Calculated properties

Q: What does DFT (r2SCAN) give for rhombohedral InMg2Pd4Sb (space group R-3m)?
A: The nearest neighbours (Mg–Pd) is 2.76 Å, the nearest neighbours (Pd–Sb) is 2.79 Å and the nearest neighbours (Pd–In) is 2.80 Å.

Task: estimate the DFT (r2SCAN) result for monoclinic AlCoY4 (space group C2/c).
Answer: nearest neighbours (Y–Co) 2.76 Å and nearest neighbours (Y–Al) 3.12 Å

Task: estimate the DFT (r2SCAN) result for AgAu5Zn2 (space group Pbam).
Answer: nearest neighbours (Ag–Au) 2.83 Å and nearest neighbours (Au–Zn) 2.85 Å

Task: estimate the r2SCAN+rVV10 result for CaYAuTe3 (space group C2/m).
Answer: nearest neighbours (Au–Te) 2.69 Å, nearest neighbours (Y–Te) 3.05 Å and nearest neighbours (Ca–Te) 3.14 Å

Task: estimate the r2SCAN+rVV10 result for C20H16Cl6N4O4 (space group P-1).
Answer: nearest neighbours (H–N) 1.07 Å, nearest neighbours (C–H) 1.08 Å, nearest neighbours (C–O) 1.24 Å, nearest neighbours (C–N) 1.29 Å, nearest neighbours (C–C) 1.37 Å and nearest neighbours (C–Cl) 1.73 Å

Q: What does DFT (r2SCAN) give for tetragonal GeSi2Y5 (space group I4/mcm)?
A: The nearest neighbours (Si–Si) is 2.76 Å, the nearest neighbours (Y–Si) is 2.93 Å and the nearest neighbours (Y–Ge) is 3.17 Å.

Q: What does DFT (r2SCAN) give for tetragonal Ir3MnZr4 (space group I4/mmm)?
A: The nearest neighbours (Zr–Ir) is 2.74 Å and the nearest neighbours (Zr–Mn) is 2.87 Å.

Task: estimate the r2SCAN+rVV10 result for monoclinic PRbS5V (space group C2/m).
Answer: nearest neighbours (P–S) 1.96 Å, nearest neighbours (V–S) 2.22 Å and nearest neighbours (Rb–S) 3.32 Å

Task: estimate the DFT (r2SCAN) result for orthorhombic Co6Ga5Sc (space group Cmmm).
Answer: nearest neighbours (Co–Ga) 2.45 Å and nearest neighbours (Sc–Co) 2.56 Å

Task: estimate the r2SCAN+U result for monoclinic CaF5Mo (space group P2_1/c).
Answer: nearest neighbours (Mo–F) 2.02 Å and nearest neighbours (Ca–F) 2.20 Å

Task: estimate the DFT (r2SCAN) result for ThRu4P12 (space group Im-3).
Answer: nearest neighbours (P–P) 2.33 Å, nearest neighbours (Ru–P) 2.35 Å and nearest neighbours (Th–P) 3.10 Å

Task: estimate the DFT (r2SCAN) result for Ag2NpO2(PO4)2 (space group C2/m).
Answer: nearest neighbours (P–O) 1.52 Å, nearest neighbours (Np–O) 1.77 Å and nearest neighbours (Ag–O) 2.13 Å